Computed values

r2SCAN predicts that the Pd2Au5Zn(112) surface in P4mm, No. 99 has an adsorption energy of whole H2S in r2SCAN of -0.76 eV.